Bi 4f7/2 core electrons in rhombohedral bismuth(III) telluride (R-3m) was studied in HSE, where its binding energy with respect to the top of the valence band equals 156.14 eV.
Within r²SCAN, ordered ScMg0.5Zn0.5Rh2 (R-3m) is found to have an EFG asymmetry parameter η at the Zn site of 0.00, a magnitude of e²qQ/h at the Zn site of 1.07 MHz and a position of the highest-frequency peak in the zinc NQR spectrum of 0.321 MHz.
Within HSE06+SOC, electrons as charge carriers in AgTeO3 (P2_1/m) is found to have a Seebeck coefficient (1e+18 cm⁻³ doping, 600 K) of -627 μV/K, a Seebeck coefficient (1e+19 cm⁻³ doping, 600 K) of -429 μV/K, a Seebeck coefficient (1e+20 cm⁻³ doping, 600 K) of -234 μV/K and a Seebeck coefficient (1e+21 cm⁻³ doping, 600 K) of -71 μV/K.
ScAl2CON (R-3m) was studied in r2SCAN+SOC (remark: The undoped crystal's own electrons and holes change the coefficient by 10 μV/K or more up to 10¹⁹ per cm³ at 600 K and up to 10²⁰ at 900 K, and the second set's often at heavier doping and lower temperature too. Those values hang on the gap, and on giving electrons and holes the same relaxation time. r2SCAN usually makes a gap too narrow. HSE06 gives these bands a gap of 1.08 eV), where its intrinsic σ/τ at room temperature equals 0.0013 ×10¹⁸ per Ω m s, its intrinsic σ/τ at 600 K equals 0.20 ×10¹⁸ per Ω m s and its intrinsic σ/τ at 900 K equals 1.3 ×10¹⁸ per Ω m s.
Within r2SCAN+rVV10 with HSE06 band edges, a CaMoO4 (001)/Bi2GeTe4 (0001) stack is found to have a band offset VBM(CaMoO4) − VBM(Bi2GeTe4) of -3.07 eV.
Within r²SCAN, Mg6Pd2Bi intermetallic (Immm) is found to have a hyperbolic bandwidth of 0.00 eV and an average interband ε₂ between 800 and 2500 nm of 54.
Nb2TaIr (P42/mmc) was studied in GGA-PBEsol, where its frequency of the lowest Γ-point optical mode (negative values denote imaginary frequencies) equals 95.63 cm⁻¹, its ρab (phonon-limited, 300 K) equals 35.01 uOhm cm, its phonon contribution to the c-axis resistivity at room temperature equals 35.16 uOhm cm, its total EPC strength λ equals 0.517 and its 300 K electron mean free path equals 4.537 nm.
Neutral Ti on the Cu site in Ti4MnCu intermetallic (P4/mmm) (periodic cell with 24 atoms) was studied in r²SCAN, where its spin polarization near EF equals -21.60 % and its maximum local spin moment equals 1.463 μB.
Within r2SCAN+rVV10, ordered Ga0.4Al0.6P0.2As0.8 (R3m) is found to have a mean atomic volume of 22.2 A^3/atom.
Sr5PtC2S2 (Cm) was studied in r²SCAN, where its theoretical density equals 4.26 g cm⁻³, its E_compound − E_competing phases equals 70 meV per atom, its E_coh per atom equals 4.76 eV atom⁻¹ and its total DOS at the Fermi energy equals 0.18 per eV per atom.
the cesium thallium selenide Cs3TlSe3 (C2/m) was studied in r2SCAN+rVV10, where its ΔHf equals -1.12 eV atom⁻¹.
The (100) facet of copper germanide CuGe2 (Fm-3m) was studied in r²SCAN, where its γ_surf equals 0.61 J/m2.
Within PBEsol+D3, Zn2PbSeS3 (Cm) is found to have a ΔHf of -0.48 eV atom⁻¹.
Within r²SCAN, Cd3Al2Si3O12 garnet is found to have an electron density-of-states effective mass of 0.37 m_e, an effective density of states in the conduction band at room temperature of 5.6e+18 cm^-3, an energy distance from the lowest conduction band to the next of 2.02 eV, a valence-band hole effective mass of 12 m_e, an effective hole mass for density of states calculations of 17 m_e and an effective valence band density of states (300 K) of 1.8e+21 cm^-3.
SrCu2O4 (I41/a) (+1.2% shear strain between [110] and [001]) was studied in SevenNet-0 (machine-learned potential), where its E(ε) − E(0) equals 0.213 meV per atom and its τ equals 0.456 GPa.
Within r²SCAN, Ti2CoAl3 intermetallic (P6_3/mmc) is found to have an Im ε_inter at ħω = 3 eV of 12 and an Im ε_inter at ħω = 5 eV of 10.
Within r²SCAN, TaNi2Pt8 (C2/m) is found to have a partial DOS of Ta 5d states at EF per eV and Ta atom of 0.62, a partial DOS of Ni 3d states at EF per eV and Ni atom of 1.31 and a partial DOS of Pt 5d states at EF per eV and Pt atom of 0.73.
the rubidium nickel vanadium sulfide Rb2NiVS4 (Fddd) was studied in r2SCAN+rVV10, where its E_above_hull equals 0.0 meV per atom, its E_coh per atom equals 4.17 eV atom⁻¹ and its theoretical density equals 3.32 g cm⁻³.
Within r²SCAN, the (011) facet of strontium scandium aluminum oxide Sr2ScAlO5 (Ima2) (remark: may be polar) is found to have a γ_surf of 1.45 J/m2.
the gold tin antimonide AuSn2Sb (R-3m) (+3% (0001) biaxial strain) was studied in SCAN+rVV10, where its mean atomic volume equals 25.4 A^3/atom.
Within r²SCAN, NaMn(CN)3 (R-3) is found to have a 11 component of the elastic stiffness tensor in Voigt notation of 49.5 GPa, a 12 component of the elastic stiffness tensor in Voigt notation of 20.9 GPa, a 13 component of the elastic stiffness tensor in Voigt notation of 30.0 GPa, a 33 component of the elastic stiffness tensor in Voigt notation of 56.8 GPa, a 44 component of the elastic stiffness tensor in Voigt notation of 21.2 GPa and a 14 component of the elastic stiffness tensor in Voigt notation of -6.4 GPa.
TlCuBrI (P3m1) was studied in HSE, where its mean atomic volume equals 37.1 A^3/atom.
Within r2SCAN+D3(BJ), the tantalum tungsten molybdenum sulfide TaWMo2S8 (P3m1) is found to have a frequency of the lowest Γ-point optical mode (negative values denote imaginary frequencies) of 18.14 cm⁻¹.
Within r²SCAN, MgTa2O6 (magnesium tantalate) (Pbcn) is found to have an atomisation energy per atom including spin-orbit effects of 6.89 eV atom⁻¹.
denningite-type CuMnTe4O10 was studied in r2SCAN+U, where its bulk/shear modulus ratio equals 1.85, its longitudinal elastic wave velocity (vl) equals 4.20 km s⁻¹, its vt equals 2.35 km s⁻¹, its average sound velocity equals 2.62 km s⁻¹, its ΘD equals 313 K and its κ_min equals 0.80 W m⁻¹ K⁻¹.
Within HSE, ordered GeSe0.2S0.8 (C2/m) is found to have a computed Eg^dir of 0.14 eV, a computed band gap with SOC of 0.13 eV and a computed lowest direct bandgap including spin-orbit interaction of 0.13 eV.
ordered Mg0.5Zn2.5Ga4 (I-4) was studied in r²SCAN, where its average Bader charge of Mg equals 1.55 e, its average Bader charge of Zn equals 0.08 e and its average Bader charge of Ga equals -0.24 e.
Within HSE06+SOC, electrons as charge carriers in bismuth aluminum sulfide BiAlS3 (P2_1/c) is found to have a Seebeck coefficient (1e+18 cm⁻³ doping, 900 K) of -747 μV/K, a Seebeck coefficient (1e+19 cm⁻³ doping, 900 K) of -548 μV/K, a Seebeck coefficient (1e+20 cm⁻³ doping, 900 K) of -350 μV/K and a Seebeck coefficient (1e+21 cm⁻³ doping, 900 K) of -151 μV/K.
Ca7SnGe16O40 (Cm) was studied in r2SCANh, where its magnetic moment equals 0.00 μB/atom.
Within r2SCAN+rVV10, CaMg2SbAs (P3m1) is found to have a 11 component of the elastic stiffness tensor in Voigt notation of 97.3 GPa, a 12 component of the elastic stiffness tensor in Voigt notation of 33.7 GPa, a 13 component of the elastic stiffness tensor in Voigt notation of 25.1 GPa, a 33 component of the elastic stiffness tensor in Voigt notation of 85.2 GPa, a 44 component of the elastic stiffness tensor in Voigt notation of 38.0 GPa and a 14 component of the elastic stiffness tensor in Voigt notation of 1.7 GPa.
the barium indium zirconium fluoride BaIn2ZrF8 (P2/m) was studied in r²SCAN, where its hydrostatic pressure coefficient of the energy gap equals -32.7 meV/GPa, its computed change in band gap per unit volumetric strain equals 0.85 eV, its computed volume deformation potential of the minimum direct band gap equals 0.09 eV and its bulk modulus (K) equals 26.0 GPa.
Within HSE, interstitial Te in Mg4TeSe3 (R3m) (remark: further charges may be stable) is found to have a (0/−) acceptor level above the valence band of 2.33 eV and a (0/−) acceptor level below the conduction band of 0.12 eV.